First-principles data

Task: estimate the DFT (r2SCAN) result for AlTb$_{2}$Ge$_{3}$ (Pnma).
Answer: field gradient Vzz (Al) 0.98 ×10²¹ V/m², field gradient's asymmetry (Al) 0.06, quadrupole coupling size (Al) 3.48 MHz and highest NQR line (Al) 1.04 MHz

Task: estimate the DFT (r2SCAN) result for Zn$_{2}$PtMg (Fm-3m).
Answer: colour CIELAB (L*) 85, colour CIELAB (a*) 13, colour CIELAB (b*) 39 and colour CIELAB (C*) 41

Task: estimate the DFT (r2SCAN) result for Pd$_{3}$Sc$_{4}$Ge (R-3m).
Answer: nearest neighbours (Sc–Pd) 2.84 Å and nearest neighbours (Sc–Ge) 2.87 Å

Task: estimate the mBEEF result for an Al$_{3}$InP$_{4}$(010) slab (Cm) (t$_{film}$ = 5.9 Å).
Answer: surface electron affinity 4.43 eV

Q: What does DFT (r2SCAN) give for YbP$_{5}$ (P2$_{1}$)?
A: The log moment slope with log volume is -0.87 and the hydrostatic bulk modulus is 54.4 GPa.

Q: What does hybrid DFT (HSE06) give for orthorhombic W$_{3}$Al$_{2}$O$_{12}$?
A: The calculated band gap is 6.12 eV.

Task: estimate the DFT (r2SCAN) result for Ta2RhC (R-3m).
Answer: states at the Fermi level 0.43 per eV per atom

Q: What does DFT (r2SCAN) give for IrLi$_{8}$O$_{6}$ (R-3)?
A: The calculated band gap is 0.27 eV.

Q: What does MS0 give for WHf$_{4}$CN$_{4}$ (I4mm)?
A: The density of states within about 0.2 eV of the Fermi level is 0.327 states/eV per atom.

Task: estimate the r2SCAN+rVV10 with HSE06 band edges result for an aluminum vacancy defect in Al$_{2}$CaTe$_{4}$ (P4/nbm) (Wyckoff position 2d (0.75, 0.25, 0.5)) (remark: further charges may be stable).
Answer: transition level above valence band (+1/-1) 0.72 eV, transition level below conduction band (+1/-1) 1.25 eV, transition level above valence band (-2/-3) 1.33 eV and transition level below conduction band (-2/-3) 0.65 eV

Task: estimate the r2SCAN+SOC result for electrons in HgAg$_{2}$GeTe$_{2}$S$_{2}$ (Fmm2) (remark: The undoped crystal's own electrons and holes change the coefficient by 10 μV/K or more up to 10¹⁸ per cm³ at 300 K, up to 10¹⁹ at 600 K and up to 10²⁰ at 900 K, and the second set's often at heavier doping and lower temperature too. Those values hang on the overlap, and on giving electrons and holes the same relaxation time. r2SCAN can close a real gap. HSE06 gives these bands a gap of 0.43 eV).
Answer: Seebeck coefficient at 300 K (doping 1e+18 per cm³) -48 μV/K, Seebeck coefficient at 300 K (doping 1e+19 per cm³) -78 μV/K and Seebeck coefficient at 300 K (doping 1e+20 per cm³) -49 μV/K

Q: What does DFT (r2SCAN) give for Ti$_{8}$Hf (I4/mmm)?
A: The absorption of a small sphere in water (400 to 700 nm) is 14 μm²/μm³ and the absorption of a small sphere in water (700 to 1350 nm) is 5.2 μm²/μm³.

Task: estimate the DFT (r2SCAN) result for SnPd$_{2}$Ca (P6$_{3}$/mmc).
Answer: permittivity at 633 nm (ε1) -3.2 and permittivity at 633 nm (ε2) 6.2

Q: What does DFT (r2SCAN) give for Zn$_{3}$AgMg$_{2}$ (R-3m)?
A: The states at the Fermi level is 0.23 per eV per atom.

Task: estimate the DFT (r2SCAN) result for InLaBa (P4/nmm).
Answer: mean field temperature 396 K, Curie Weiss temperature 396 K and magnon bandwidth 644 meV

Task: estimate the hybrid DFT (HSE06) result for Mg$_{2}$CaH$_{6}$ (P4/mmm) (+1.6% (110) biaxial strain).
Answer: calculated band gap 3.47 eV